First-principles data

compound  space group  functional  result
PtPdH₆  R3̄  mBEEF  unit cell volume (hexagonal axes, 24 atoms) 219.4 Å³
PbZn4Te5  R3m  PET-OMAD-S+D3(BJ) (machine-learned potential)  unit cell volume (hexagonal axes) 893.5 Å³; number of formula units Z 3